1. SrHf2F10 in C2/c: r2SCAN elastic tensor component C11 74.0 GPa, elastic tensor component C12 24.3 GPa, elastic tensor component C13 47.7 GPa, elastic tensor component C22 63.5 GPa, elastic tensor component C23 25.9 GPa, elastic tensor component C33 66.5 GPa